Calculated properties

r2SCAN+rVV10 predicts that ThIBr (P3m1) has a cohesive energy (E_coh) of 4.52 eV/atom, a mass density of 7.46 g/cm3 and a DFT+SOC formation energy of -1.413 eV/atom.
r²SCAN predicts that Pu2N2F (C2/m) has a cohesive energy (E_coh) of 5.54 eV/atom, a mass density of 11.53 g/cm3 and a DFT+SOC formation energy of -2.183 eV/atom.
r²SCAN gives LuAsSe (Pnma) a cohesive energy (E_coh) of 4.77 eV/atom and a mass density of 8.58 g/cm3.
r2SCAN+rVV10 gives YScBiSe (R3m) a cohesive energy (E_coh) of 4.84 eV/atom, a mass density of 6.88 g/cm3 and a DFT+SOC formation energy of -1.379 eV/atom.
r2SCAN+rVV10 predicts that AgIBr (P-1) has a cohesive energy (E_coh) of 2.29 eV/atom, a mass density of 5.75 g/cm3 and a DFT+SOC formation energy of -0.251 eV/atom.
r²SCAN gives MnN (C2/m) a cohesive energy (E_coh) of 4.57 eV/atom and a mass density of 5.43 g/cm3.
r²SCAN gives BaSr2Ag (Cmcm) a cohesive energy (E_coh) of 2.25 eV/atom and a mass density of 3.81 g/cm3.
r²SCAN predicts that FeNi3Pd12 (P4/mmm) has a cohesive energy (E_coh) of 4.26 eV/atom and a mass density of 11.1 g/cm3.
r2SCAN+rVV10 predicts that Ba4AsS2 (Cmcm) has a cohesive energy (E_coh) of 4.42 eV/atom and a mass density of 4.49 g/cm3.
r²SCAN gives Ba2SrZn2 (Cmmm) a cohesive energy (E_coh) of 1.88 eV/atom and a mass density of 3.92 g/cm3.
r2SCAN+rVV10 predicts that Ba2CuSi (R3m) has a cohesive energy (E_coh) of 3.66 eV/atom and a mass density of 4.21 g/cm3.
r²SCAN gives Ba2Ca (I4/mmm) a cohesive energy (E_coh) of 2.04 eV/atom and a mass density of 2.95 g/cm3.
r²SCAN gives 24R-SiC (R3m) a cohesive energy (E_coh) of 6.44 eV/atom and a mass density of 3.22 g/cm3. In the lab, SiC (moissanite (hexagonal), P63mc) shows a density of 3.2 g/cm³. In the lab, SiC (phase not stated) shows a cohesive energy of 6.15 eV per atom.
r2SCAN+rVV10 gives Pb2InNpBr8 (P2/m) a cohesive energy (E_coh) of 3.36 eV/atom and a mass density of 5.29 g/cm3.
r²SCAN gives AcRhSbO6 (P-31c) a cohesive energy (E_coh) of 5.18 eV/atom, a mass density of 7.01 g/cm3 and a DFT+SOC formation energy of -2.002 eV/atom.
r2SCAN+rVV10 gives TlICl (I4/mmm) a cohesive energy (E_coh) of 2.50 eV/atom, a mass density of 5.69 g/cm3 and a DFT+SOC formation energy of -0.735 eV/atom.